Computed values

Crystal	Symmetry	Case	Method	Remark	Result	experiment
Na4In3AlTe8	P-4	-	r2SCAN+rVV10	-	density 4.27 g/cm³; energy above competing phases 19 meV/atom; cohesive energy 3.00 eV/atom	-
Sb2SiTi5	I4/mcm, no. 140	-	PBEsol	-	density 6.30 g/cm³; energy above competing phases -47 meV/atom; states at Fermi level 0.88 per eV per atom	-
LaSi3Sn3	P-1, no. 2	-	r²SCAN	-	density 5.63 g/cm³; energy above competing phases 41 meV/atom; cohesive energy 4.24 eV/atom; states at Fermi level 0.35 per eV per atom	-
Sc5GaSn3	P63/mcm	-	r²SCAN	-	density 5.46 g/cm³	-
Zr2WSiGe	P2/m	4 + 4 superlattice	r²SCAN	-	density 8.915 g/cm³; mean distance to the nearest neighbour 2.588 Å; lattice constant a 6.733 Å; lattice constant b 3.811 Å; lattice constant c 13.56 Å; β of the conventional cell 90.00 °	-
amorphous Y0.73Hf0.21Al0.06O0.8N0.54	-	-	r2SCAN+rVV10	a learned potential made the glass	density 5.991 g/cm³; Young's modulus 113.729 GPa; mean coordination of the cations 5.531; mean bond length 2.253 Å; formation energy -2.878 eV/atom	-
amorphous Al2O3–SiO2–Sc2O3 (52.1 mol% Al2O3, 34.7 mol% SiO2, 13.2 mol% Sc2O3)	-	-	a learned potential	-	density 2.910 g/cm³; number density 81.855 atoms/nm³; mean coordination of the cations 4.552	-
monoclinic LiO3V	C2/c, no. 15	-	r²SCAN	-	density 3.03 g/cm³; energy above competing phases -4 meV/atom; cohesive energy 5.48 eV/atom	density = 3.005 g/cm³ (single crystal, Archimedes)